compound  space group  system  theory  remark  E_sol relative to the pure solute element [eV]
D022 TiAl3  I4/mmm  dilute Zr solute  r2SCAN  it replaces Ti; with a chemical potential of -1.72 eV for the replaced atom  -1.80